Computed values

Within r2SCAN, ZrNbMo2N4 [P2/m] is found to have a volume of the conventional unit cell (8 atoms) of 85.72 Å³.
Within MACE-MPA-0 (machine-learned potential), cubic HgSe2 [Pa-3, No. 205] is found to have a unit-cell volume of 323.4 Å³ and a number of atoms in the cell of 12.
Within r2SCAN, monoclinic Cu2CdSnTe2S2 [C2, No. 5] is found to have a cell volume of 406.2 Å³ and a number of atoms in the cell of 16.
tetragonal barium zirconate [I4/mcm, No. 140] was studied in rev-vdW-DF2, where its conventional cell volume (20 atoms) equals 303.0 Å³.
Within SevenNet-l3i5+D3(BJ) (machine-learned potential), LiZnNO4 [I-4] is found to have a unit cell volume of 150.0 Å³ and a number of atoms in the cell of 14.
Within PET-OMat-S (machine-learned potential), Na2AlGaS4 [I-4] is found to have a unit-cell volume of 374.6 Å³ and a number of formula units Z of 2.
Within MS2, ScIn2N3 [P-3m1] is found to have a cell volume V of 73.28 Å³ and a number of atoms in the cell of 6.
rhombohedral silver bifluoride [R-3m, No. 166] was studied in SevenNet-l3i5 (machine-learned potential), where its cell volume (hexagonal axes, Z = 3) equals 178.9 Å³ and its volume per atom equals 14.91 Å³.